formula, symmetry, theory, remark, result
Cr₂SnSe₅, #36, r2SCAN+rVV10, -, ρ_calc 5.70 g/cm3; decomposition energy ΔEd (compound minus competing phases) 8 meV per atom; atomization energy per atom 3.74 eV atom⁻¹
amorphous InGaZnOx (In:Ga:Zn = 53:27:20), -, r2SCAN+rVV10, a learned potential made the glass, volumetric mass density 6.246 g/cm3; Young's modulus 111.825 GPa; mean cation coordination number 5.081; average bond length 2.066 angstrom; formation energy per atom -1.801 eV atom⁻¹